First-principles data

At the MACE-MPA-0 (machine-learned potential) level, CsLiCdO2 (C2/m) shows a cell volume V of 365.8 Å³ and a number of atoms in the cell of 20.
According to LDA, Cs2Pd4In3 (P-3m1) has a conventional cell volume (9 atoms) of 252.4 Å³ and a volume per atom of 28.04 Å³.
According to HSE06, NaLi2IrH6 (P-3m1) has a cell volume V of 116.4 Å³ and a number of formula units Z of 1.
At the AM05 level, Sr2MgAl3 (Cm) shows a unit cell volume (Z = 2) of 313.9 Å³.
According to r2SCAN+rVV10, BaHg3Bi2 (C2/m) has a unit cell volume (Z = 4) of 743.8 Å³.
At the r2SCAN level, ScFeIn (I4mm) (remark: doubtful) shows a cell volume V of 110.9 Å³, a number of atoms in the cell of 6 and a volume per atom of 18.48 Å³.
At the r2SCAN+D3(BJ) level, Nb8Sn (Fmmm) shows a cell volume V of 650.6 Å³ and a number of atoms in the cell of 36.
According to PBE, La3YO6 (R-3) has a volume of the conventional unit cell (hexagonal axes) of 1059 Å³ and a number of atoms in the cell of 60.
According to PET-OMat-S (machine-learned potential), Fe2Co2Pd5Au3 (Cm) has a volume of the conventional unit cell of 357.0 Å³ and a number of atoms in the cell of 24.
According to r2SCAN, Ag2TlNbO4 (I-42m) (remark: doubtful: it relaxed to a cell whose proportions differ from the given one's by over 8%) has a unit cell volume (Z = 2) of 267.1 Å³ and a volume per atom of 16.69 Å³.
According to r2SCAN+U, TlGdMo2O8 (Pbcn) has a unit cell volume of 778.6 Å³ and a number of formula units Z of 4.
At the AM05 level, CaCu5-type SrCu5 shows a conventional cell volume (6 atoms) of 92.08 Å³.
At the r2SCAN level, Sr2YAlO5 (P21/c) shows a unit-cell volume of 1061 Å³ and a number of formula units Z of 8.
According to PET-OMat-S (machine-learned potential), In3Ga (Cmmm) has a unit cell volume of 202.2 Å³, a number of formula units Z of 2 and a volume per atom of 25.28 Å³.
According to r2SCAN, Ca3SbBO3 (P63/mmc) has a conventional cell volume (Z = 2) of 291.5 Å³.
According to r2SCAN, Gd3SnO (Pnma) has a unit cell volume (20 atoms) of 460.8 Å³.
At the HSEsol level, Pb7PdAl16Se16S16 (C2) shows a volume of the conventional unit cell (112 atoms) of 2678 Å³.
According to r2SCAN+rVV10, Na2TiTeSe2 (C2/m) has a volume of the unit cell (24 atoms) of 583.7 Å³.
At the PET-OMat-S+D3(BJ) (machine-learned potential) level, TiSnS3Se (Pm) shows a volume of the unit cell of 255.6 Å³, a number of atoms in the cell of 12 and a volume per atom of 21.30 Å³.
At the rev-vdW-DF2 level, W6IrRh (Pm-3) shows a unit cell volume (Z = 1) of 124.2 Å³.
At the r2SCAN+rVV10 level, Rh2InSi (Pmmn) shows a cell volume V (8 atoms) of 130.1 Å³.
According to r2SCAN, Ni6In2Sn3Sb (Pmm2) has a unit-cell volume (Z = 1) of 204.6 Å³.
According to SevenNet-0 (machine-learned potential), SnGeO4 (Pnc2) has a conventional cell volume (12 atoms) of 131.5 Å³ and a volume per atom of 10.96 Å³.
At the SevenNet-0 (machine-learned potential) level, TiPtAu2 (Cmcm) (remark: doubtful: it relaxed to a cell whose proportions differ from the given one's by over 8%) shows a cell volume V (16 atoms) of 264.7 Å³.